Formula & Symmetry & Method & Unit cell volume [Å³] & Number of formula units Z & Volume per atom [Å³] \\
\hline
orthorhombic Mn1 Ni1 Te4 Zn2 & Pmm2 & PET-OMat-S (machine-learned potential) & 225.4 & 1 & 28.18 \\